First-principles data

r2SCAN meta-GGA run on Dy2Rh3Ge5 (dysprosium rhodium germanide) in Ibam finished: average interband contribution to Im(ε) in the 800–2500 nm range = 30
r2SCAN meta-GGA run on HfTi4N6 (hafnium titanium nitride) in Cmcm finished: average interband contribution to Im(ε) in the 800–2500 nm range = 15
r2SCAN meta-GGA run on Mg-Pd-Au compound MgPd5Au6 in Cmmm finished: average interband contribution to Im(ε) in the 800–2500 nm range = 27
r2SCAN meta-GGA run on RhSnAs (rhodium tin arsenide) in P21/c finished: average interband contribution to Im(ε) in the 800–2500 nm range = 32
r2SCAN meta-GGA run on Y2Ni3AuSi4 (yttrium nickel gold silicide) in P-4m2 finished: average interband contribution to Im(ε) in the 800–2500 nm range = 24
r2SCAN meta-GGA run on LaNi2RuB (lanthanum nickel ruthenium boride) in P4/mmm finished: average interband contribution to Im(ε) in the 800–2500 nm range = 26
r2SCAN meta-GGA run on LaPtAuSi2 (lanthanum platinum gold silicide) in P4/nmm finished: average interband contribution to Im(ε) in the 800–2500 nm range = 21
r2SCAN+rVV10 run on Ca2Os2I (calcium osmium iodide) in P63/mmc finished: average interband contribution to Im(ε) in the 800–2500 nm range = 15
r2SCAN meta-GGA run on Ca2HfZrAs4 in P2/m finished: average interband contribution to Im(ε) in the 800–2500 nm range = 9.8
r2SCAN meta-GGA run on ZrMnGe2 (zirconium manganese germanide) in P4/nmm finished: average interband contribution to Im(ε) in the 800–2500 nm range = 44
r2SCAN meta-GGA run on WNiSi in Pnma finished: average interband contribution to Im(ε) in the 800–2500 nm range = 38
r2SCAN meta-GGA run on Sc3Ni2IrAl3 in P-62m finished: average interband contribution to Im(ε) in the 800–2500 nm range = 41
r2SCAN meta-GGA run on TbTiGe (terbium titanium germanide) in P4/nmm finished: average interband contribution to Im(ε) in the 800–2500 nm range = 18
r2SCAN meta-GGA run on Hf2Pd9Cu in P4/mmm finished: average interband contribution to Im(ε) in the 800–2500 nm range = 24
r2SCAN meta-GGA run on MgRh2Ge2 in P21/m finished: average interband contribution to Im(ε) in the 800–2500 nm range = 21
r2SCAN+rVV10 run on Ba2Ag3BiSb4 (barium silver bismuth antimonide) in P-4m2 finished: average interband contribution to Im(ε) in the 800–2500 nm range = 12
r2SCAN meta-GGA run on HfNi2As in P63/mmc finished: average interband contribution to Im(ε) in the 800–2500 nm range = 19
r2SCAN meta-GGA run on Hf5Si3 (hafnium silicide) in I4/mcm finished: average interband contribution to Im(ε) in the 800–2500 nm range = 34
r2SCAN meta-GGA run on Mg-Ru-In compound Mg12RuIn6 in R-3 finished: average interband contribution to Im(ε) in the 800–2500 nm range = 75
r2SCAN meta-GGA run on V-W-Ru compound V4W3Ru2 in P-3m1 finished: average interband contribution to Im(ε) in the 800–2500 nm range = 56
r2SCAN meta-GGA run on La-Pt compound La5Pt6 in Cmmm finished: average interband contribution to Im(ε) in the 800–2500 nm range = 20
r2SCAN meta-GGA run on CaRh2Ga2B (calcium rhodium gallium boride) in P4/mmm finished: average interband contribution to Im(ε) in the 800–2500 nm range = 29
r2SCAN meta-GGA run on MgPt6Zn in P4/mmm finished: average interband contribution to Im(ε) in the 800–2500 nm range = 39
r2SCAN meta-GGA run on Hf-Ir-Cu compound Hf4Ir3Cu in Pmm2 finished: average interband contribution to Im(ε) in the 800–2500 nm range = 41
r2SCAN meta-GGA run on Ti-Rh-Zn compound Ti4Rh5Zn in P4/mmm finished: average interband contribution to Im(ε) in the 800–2500 nm range = 31
r2SCAN meta-GGA run on La2AgZn3Ge4 in P-4m2 finished: average interband contribution to Im(ε) in the 800–2500 nm range = 30
r2SCAN meta-GGA run on Ni5SiSb in P4/mmm finished: average interband contribution to Im(ε) in the 800–2500 nm range = 45
r2SCAN meta-GGA run on ZrTi3C2 (zirconium titanium carbide) in P-3m1 finished: average interband contribution to Im(ε) in the 800–2500 nm range = 28
r2SCAN meta-GGA run on Nb12SnSb3 (niobium tin antimonide) in Pmmm finished: average interband contribution to Im(ε) in the 800–2500 nm range = 48
r2SCAN meta-GGA run on Sc3Zr3TaN8 (scandium zirconium tantalum nitride) in R-3m finished: average interband contribution to Im(ε) in the 800–2500 nm range = 2.2
r2SCAN meta-GGA run on Sc-Pd-Sn compound Sc3Pd4Sn4 in Immm finished: average interband contribution to Im(ε) in the 800–2500 nm range = 27
r2SCAN meta-GGA run on V-Mn-Fe compound V4Mn5Fe in P4/mmm finished: average interband contribution to Im(ε) in the 800–2500 nm range = 35